We ran r²SCAN+rVV10 on amorphous (ZrO2)0.51(BaO)0.28(TiO2)0.21 (remark: a learned potential made the glass) and found that its cv (harmonic, 100 K) is 0.189 kJ/(kg K), its cv (harmonic, 150 K) is 0.279 kJ/(kg K), its cv (harmonic, 200 K) is 0.347 kJ/(kg K), its cv (harmonic, 250 K) is 0.396 kJ/(kg K), its cv (harmonic, 300 K) is 0.432 kJ/(kg K) and its cv (harmonic, 400 K) is 0.476 kJ/(kg K).
When KBiTe2 in R-3m is calculated with r²SCAN+rVV10, the net spin moment is 0.00 μB per atom.
We ran SCAN+rVV10 on 1T-PtS2 in P-3m1 (-3% biaxial strain in the (10-10) plane) and found that its elastic strain energy is 12.88 meV/atom and its avg. in-plane stress (+ = tension) is -3.490 GPa.
We ran DFT-r2SCAN on NaLiPb2S3 in Cm and found that its formation enthalpy is -0.96 eV per atom.
When a random alloy of Hg0.758Pb0.242Te in F-43m is calculated with r²SCAN+rVV10 (remark: The cell didn't keep the structure that is given, since its atoms moved up to 2.1 Å from their sites, the atoms of one kind of site moved 0.51 Å together and it was strained by 8%, so its values are those of a distorted form; The semilocal gap was 0.20 eV narrower at other k-points than at the end members' valleys, so the gap is too wide by about that), the enthalpy of mixing is -11.0 meV/atom, the interaction parameter of mixing Ω_mix is -0.120 eV per shared site, the ρ is 7.92 g/cc and the relative volume of mixing ΔV_mix/V_Vegard is -6.9 %.
When Si2SeO3 in C2 is calculated with rSCAN (remark: doubtful: it includes the strain energy of another functional's geometry), the excess enthalpy over a mechanical mixture of I-42d SiO2 and I-42d SiSe2 is 90.92 meV/atom.
When BaCu2O4 in I41/a is calculated with GW (G₀W₀@r²SCAN), the computed energy band gap is 1.87 eV.
We ran DFT-r2SCAN on Fe2B3 in Cmcm and found that its largest local moment is 2.29 μ_B, its spontaneous magnetization is 0.00 T, its magnitude of the spin polarization at the Fermi level is 0.00 % and its min(E_non-FM) − EFM is -27 meV per magnetic atom.
We ran DFT-PBEsol on Y2SnC in P6_3/mmc (remark: without LO-TO splitting) and found that its ω_max(Γ) is 491 cm⁻¹.
We ran r²SCAN+rVV10 on Cs3SiS3 in C2/m and found that its m*h,b is 1.5 m0, its valence-band hole effective mass at an angle of 5° to the reciprocal axis c* is 1.6 m0 and its effective hole mass along a direction 5° from the a axis is 3.5 m0.
When WRh2Ni in I4/mmm is calculated with RPA@r²SCAN, the formation enthalpy is -0.18 eV per atom.
When AlSi on amorphous ZrO2 is calculated with r²SCAN with HSE06 band edges (remark: a learned potential made the glass; doubtful), the Schottky barrier height for holes is 4.236 eV.
When holes in ZrOTe in P4/nmm is calculated with HSE06 + spin-orbit coupling, the maximum power factor divided by relaxation time at 300 K with a Seebeck coefficient magnitude of at least 100 μV/K is 7.4 ×10¹⁰ W/(m K² s) and the maximum power factor divided by relaxation time at 600 K with a Seebeck coefficient magnitude of at least 100 μV/K is 42 ×10¹⁰ W/(m K² s).
When C10H18Br2N4S2Sn in P-1 is calculated with DD-PBE0, the computed smallest direct gap is 5.749 eV.
We ran r²SCAN+U on orthorhombic CrVO4 and found that its electron density-of-states effective mass is 2.8 m0, its conduction band effective density of states Nc at 300 K is 1.1e+20 cm^-3, its energy of the next same-spin conduction band above the lowest conduction band is 0.15 eV, its hole eff. mass is 3.7 m0, its valence-band density-of-states effective mass is 6.6 m0 and its hole effective density of states (Nv) at 300 K is 4.2e+20 cm^-3.
When oxygen-site nitrogen (N_O) in Sr4O(SeO3)Se2 in Pm (on the 2c site with fractional coordinates (0.18, 0.14, 0.36)) is calculated with r²SCAN with HSE06 band edges (remark: further charges may be stable), the zero-phonon line for electron capture in charge state 0 is 2.55 eV, the Franck–Condon relaxation energy on electron trapping by the 0 charge state is 0.78 eV, the average phonon energy for electron capture in charge state 0 is 30 meV, the Huang–Rhys factor (lower bound) for electron capture in the 0 charge state is 25.5, the configuration-coordinate crossing-point barrier for electron capture by the 0 charge state is 1.01 eV and the photoluminescence peak energy for radiative recombination of a conduction-band electron with the defect in charge state 0 is 1.77 eV.
When Hg2C2S3I4 in P2_1/c is calculated with r²SCAN+rVV10, the energy above the hull (EAH) is 137 meV/atom, the atomisation energy per atom is 2.95 eV per atom, the ρ is 5.28 g/cc and the E_form (SOC) is -0.042 eV per atom.
We ran r²SCAN+rVV10 on the random-alloy phase of BxSb1−xN (x = 0.929) in P2_1/m (remark: The cell didn't keep the structure that is given, since its atoms moved up to 1.6 Å from their sites, the atoms of one kind of site moved 0.34 Å together and it was strained by 21%, so its values are those of a distorted form) and found that its average B–N bond length is 1.45 Å and its average Sb–N bond length is 2.01 Å.
When the phosphorus self-interstitial (P_i) in chalcopyrite ZnSnP2 (optimal growth conditions for forming the defect) is calculated with r²SCAN with HSE06 band edges, the energy of defect formation with the Fermi level at the gap centre is 3.05 eV.
We ran PET-MAD-S 1.6 (machine-learned potential) on Zn2Sn2P3Sb in C2 and found that its formation enthalpy is -0.21 eV per atom.
We ran HLE17 on RuTi2O6 in P312 and found that its net spin moment is 0.22 μB per atom.
We ran DFT-r2SCAN on Pt3GaB in P2_1/m and found that its Drude plasma frequency is 4.60 eV, its Fermi-surface rms average of vF is 7.06 ×10⁵ m/s, its figure of merit ρ0λ is 17.5 ×10⁻¹⁶ Ω m², its lowest plasma frequency ωp is 3.36 eV, its maximum plasma energy ħω_p is 5.12 eV and its ρλ along the most favorable axis is 14.3 ×10⁻¹⁶ Ω m².
When Rb2Au2Se3 in C2/c is calculated with r²SCAN+rVV10, the ⟨V_Bader⟩(Rb) is 28.6 Å3, the ⟨V_Bader⟩(Au) is 29.3 Å3 and the ⟨V_Bader⟩(Se) is 32.9 Å3.
We ran r²SCAN with HSE06 band edges on aluminum-site magnesium (Mg_Al) in Ba6Sc2Al4O15 in P2/c (4g (0.25, 0.25, 0.05), in the defect's most favourable growth limit) (remark: further charges may be stable) and found that its formation energy in the +1 charge state with the Fermi level at the valence band maximum is 1.59 eV, its formation energy in the 0 charge state with the Fermi level at the valence band maximum is 1.08 eV and its formation energy in the -1 charge state with the Fermi level at the valence band maximum is 2.24 eV.